Crystal & Symmetry & Case & Functional & Remark & Result \\
\hline
cubic IrGaGe & F$\bar{4}$3m & - & DFT (r2SCAN) & - & computed energy gap including spin-orbit interaction 0.00 eV \\
hexagonal SrIn$_{2}$As$_{2}$ & P6$_{3}$/mmc & - & Boltzmann equation in r2SCAN & - & relative coherence contribution to the lattice thermal conductivity at room temperature (BTE, r2SCAN) 1.86 %; mean relative phonon linewidth at room temperature (BTE, r2SCAN) 0.92 % \\
Cu4Au & Immm & - & DFT (r2SCAN) & - & average Bader volume per Cu atom 11.5 Å³; average Bader volume per Au atom 17.8 Å³ \\
half-Heusler MgCuBi & - & conduction electrons & r2SCAN + SOC & The undoped crystal's own electrons and holes change the coefficient by 10 μV/K or more up to 10²¹ per cm³ at 300 K, up to 10²¹ at 600 K and up to 10²¹ at 900 K, and the second set's often at heavier doping and lower temperature too. Those values hang on the overlap, and on giving electrons and holes the same relaxation time. r2SCAN can close a real gap. HSE06 gives these bands no gap & Seebeck coefficient at 600 K and a carrier concentration of 1e+18 cm⁻³ -7 uV/K; Seebeck coefficient at 600 K and a carrier concentration of 1e+19 cm⁻³ -7 uV/K; Seebeck coefficient at 600 K and a carrier concentration of 1e+20 cm⁻³ -7 uV/K; Seebeck coefficient at 600 K and a carrier concentration of 1e+21 cm⁻³ -12 uV/K \\